Calculated properties

| crystal | symmetry | theory | result |
|---|---|---|---|
| Cu2MnHfS4 | R-3m | r²SCAN+rVV10 | conventional cell volume (hexagonal axes, 24 atoms) 427.9 Å³ |
| intermetallic ScZr2Fe | Pnma | GGA-PBEsol | unit cell volume (16 atoms) 310.0 Å³; volume per atom 19.38 Å³ |